Simulation summary

r²SCAN run on CaSeO3 (space group No. 14) finished: cell volume V = 283.4 Å³, number of formula units Z = 4
SevenNet-0 (machine-learned potential) run on ZrWC2 (space group P-6m2) finished: cell volume V (4 atoms) = 47.58 Å³
PET-MAD-S 1.6 (machine-learned potential) run on WZnAl2 (space group No. 119) finished: cell volume V (Z = 2) = 116.4 Å³
DFT-LDA run on Zr2O (space group No. 164) finished: cell volume V (Z = 1) = 46.13 Å³, volume per atom = 15.38 Å³
r²SCAN run on K3BaMgSi (space group No. 59) finished: cell volume V (12 atoms) = 662.3 Å³
PET-MAD-S 1.6 (machine-learned potential) run on L12 Pt3Ga (space group Pm-3m) finished: cell volume V = 59.74 Å³, number of atoms in the cell = 4
WC run on Ba2PbS3 (space group P-3m1) finished: cell volume V (Z = 1) = 178.8 Å³
r²SCAN run on Mn2FeAl8 (space group No. 63) finished: cell volume V = 631.4 Å³, number of formula units Z = 4
r²SCAN run on Mg2Si (space group No. 189) finished: cell volume V (9 atoms) = 175.1 Å³
r2SCAN+U run on orthorhombic LaYO3 (space group Pnma) finished: cell volume V (Z = 4) = 305.6 Å³, volume per atom = 15.28 Å³
PET-OMAD-S (machine-learned potential) run on Ti2NbMo5 (space group No. 131) finished: cell volume V (16 atoms) = 248.1 Å³, volume per atom = 15.51 Å³
r2SCAN+rVV10 run on Fr2CdSnPo4 (space group No. 70) finished: cell volume V (64 atoms) = 2865 Å³, volume per atom = 44.76 Å³